Computed values

| Compound | System | Functional | Remark | Binding energy of the complex (energy cost of separating the pair) for (Hf(Ge)–Y(Ge))⁰ formed from Hf(Ge)⁰ + Y(Ge)⁰ [eV] |
|---|---|---|---|---|
| alpha-quartz GeO2 | Hf(Ge)-Y(Ge) | r2SCAN | Hf_Ge–Y_Ge(0) is lower with its parts further apart; Y_Ge can rearrange into a lower defect | 0.19 |